crystal & space group & functional & result \\
\hline
orthorhombic strontium hafnate & Pnma, orthorhombic & r2SCAN & unit-cell volume 271.4 Å³; number of atoms in the cell 20 \\
GeSi2N4 & Cc, monoclinic & MACE-MPA-0 (machine-learned potential) & cell volume V 290.7 Å³; number of formula units Z 4 \\
LiBiCl2Br2 & Cmmm & MACE-MPA-0+D3(BJ) (machine-learned potential) & volume of the conventional unit cell 338.1 Å³; number of atoms in the cell 12; volume per atom 28.18 Å³ \\
rock-salt BaO & Fm-3m & PBE+D3(BJ) & conventional cell volume (Z = 4) 175.3 Å³ \\
AgMnTaO4 (silver manganese tantalum oxide) & P4_322, tetragonal & PBE+U & conventional cell volume 385.3 Å³; number of formula units Z 4 \\
Li6Mg5Ni14Cu4Bi16 & R-3m, rhombohedral & r2SCAN+rVV10 & volume of the unit cell (hexagonal axes, Z = 3) 2566 Å³ \\
Ta2O5 (tantalum pentoxide) & C2/m, monoclinic & PET-OMAD-S (machine-learned potential) & unit cell volume 253.7 Å³; number of atoms in the cell 14; volume per atom 18.12 Å³ \\
ZnTe (zinc telluride) & P6_3mc, hexagonal & PET-MAD-S 1.6+D3(BJ) (machine-learned potential) & cell volume V 335.7 Å³; number of formula units Z 6 \\